## hexagonal Ca<sub>2</sub>V<sub>3</sub>O<sub>8</sub> (calcium vanadium oxide) (P6<sub>3</sub>)
r2SCAN+U and HSE06 results
maximum longitudinal piezoelectric stress coefficient: 0.52 C m⁻²
maximum d<sub>33</sub> over all directions: 9.6 pC/N
largest piezoelectric shear constant d: 76.0 pC/N
magnitude of the piezoelectric charge constant under hydrostatic pressure: 2.6 pC/N
max. longitudinal piezo voltage constant g: 28.1 mV m/N
maximum thickness-mode electromechanical coupling coefficient k_t²: 0.7 %

## monoclinic Y(SeO<sub>4</sub>)F (C2/m), hole carriers
HSE06 + spin-orbit coupling results
remark: The holes are so heavy that they may hop rather than move in bands, which the calculation assumes
S (900 K, doping 1e+18 cm⁻³): 864 uV/K
S (900 K, doping 1e+19 cm⁻³): 666 uV/K
S (900 K, doping 1e+20 cm⁻³): 468 uV/K
S (900 K, doping 1e+21 cm⁻³): 269 uV/K

## largely disordered Ti3La on amorphous HfO2
r2SCAN with HSE06 band edges results
remark: a learned potential made the glass; doubtful
hole injection barrier: 4.529 eV

## (0 1 0)-oriented orthorhombic Cd<sub>2</sub>ZnS<sub>2</sub>Te surface (Imm2), 6.3 Å slab
HSE12+SOC results
remark: doubtful: it includes the strain energy of another functional's geometry
surface energy per unit area: 0.4 J/m^2